Computed values

monoclinic PdICl in P21/c | r²SCAN+rVV10 | unit cell volume (12 atoms): 324.8 Å³
monoclinic Cs2AcNp3O12 in C2/m | r2SCAN meta-GGA | unit cell volume (Z = 2): 679.7 Å³ | volume per atom: 18.88 Å³
hexagonal Ni2Be4Si in P63mc | r2SCAN meta-GGA | unit cell volume: 122.9 Å³ | number of formula units Z: 2
Y3MgAl2 in P-3m1 | r2SCAN meta-GGA | unit cell volume (Z = 2): 293.4 Å³
tetragonal CaTaNbRu3 in I4/mmm | mBEEF | unit cell volume (24 atoms): 411.6 Å³
tetragonal TiNi6Pb in P4/mmm | r²SCAN+rVV10 | unit cell volume (Z = 1): 97.73 Å³
monoclinic ZrTeS4 in C2/m | HSE06+D3 | unit cell volume: 290.0 Å³ | number of formula units Z: 2
monoclinic K3UTe4 in P2/c | r²SCAN+rVV10 | unit cell volume: 615.8 Å³ | number of formula units Z: 2